{"formula": "Mn5In3O12", "sg": "P1", "xc": "r²SCAN+U", "elastic stiffness constant C11 [GPa]": 309, "elastic stiffness constant C12 [GPa]": 151, "elastic stiffness constant C13 [GPa]": 124, "elastic stiffness constant C22 [GPa]": 360, "elastic stiffness constant C23 [GPa]": 117, "elastic stiffness constant C33 [GPa]": 198}
{"formula": "Ti2AuN", "sg": "R-3m", "xc": "r2SCAN", "elastic stiffness constant C11 [GPa]": 332, "elastic stiffness constant C12 [GPa]": 111, "elastic stiffness constant C13 [GPa]": 117, "elastic stiffness constant C33 [GPa]": 353, "elastic stiffness constant C44 [GPa]": 89.4, "elastic stiffness constant C14 [GPa]": 23.1}